Calculated properties

[r2SCAN meta-GGA] lutetium oxyfluoride (R-3m): cell volume (hexagonal axes) = 222.8 Å³, number of formula units Z = 6